We ran r2SCAN on AgAu2O4 in I4_1/a and found that its elastic stiffness constant C11 is 185 GPa, its elastic stiffness constant C12 is 79.1 GPa, its elastic stiffness constant C13 is 67.4 GPa, its elastic stiffness constant C33 is 187 GPa, its elastic stiffness constant C44 is 36.7 GPa and its elastic stiffness constant C66 is 38.3 GPa. We ran r2SCAN on Zn2TeO5 in C2/c and found that its elastic stiffness constant C46 is 16.7 GPa. We ran r2SCAN on Sr3Au4Sn7 in C2/m and found that its elastic stiffness constant C44 is 32.1 GPa, its elastic stiffness constant C55 is 20.6 GPa, its elastic stiffness constant C66 is 26.2 GPa, its elastic stiffness constant C15 is -3.2 GPa, its elastic stiffness constant C25 is -0.8 GPa and its elastic stiffness constant C35 is -1.1 GPa. When C10H12FeN6O2PdS4 in P-1 is calculated with r²SCAN+rVV10, the elastic stiffness constant C24 is -3.7 GPa, the elastic stiffness constant C25 is 0.0 GPa, the elastic stiffness constant C26 is -2.6 GPa, the elastic stiffness constant C34 is -8.8 GPa, the elastic stiffness constant C35 is -2.7 GPa and the elastic stiffness constant C36 is 0.2 GPa.